First-principles data

MS2 predicts that MoAs (I41md) has a conventional cell volume (8 atoms) of 127.4 Å³.
GFN1-xTB (tight binding) predicts that Al2InGaP4 (No. 6) has a conventional cell volume (8 atoms) of 181.9 Å³.
r²SCAN+U gives CrMoO4 (No. 109) a conventional cell volume (24 atoms) of 254.4 Å³.
PET-OMAD-S (machine-learned potential) predicts that ScAl4GaN6 (No. 8) has a conventional cell volume (24 atoms) of 215.7 Å³ and a volume per atom of 8.989 Å³.
r2SCAN meta-GGA gives BaSnI (No. 166) a conventional cell volume (hexagonal axes) of 792.0 Å³ and a number of atoms in the cell of 18.
r2SCAN meta-GGA predicts that Ti5VC6 (C2/m) has a conventional cell volume of 237.6 Å³ and a number of formula units Z of 2.
DFT (PBE) gives CdZn2O3 (No. 156) a conventional cell volume of 82.94 Å³, a number of atoms in the cell of 6 and a volume per atom of 13.82 Å³.
SevenNet-0 (machine-learned potential) predicts that CaPdPO6 (P312) has a conventional cell volume of 106.8 Å³ and a number of formula units Z of 1.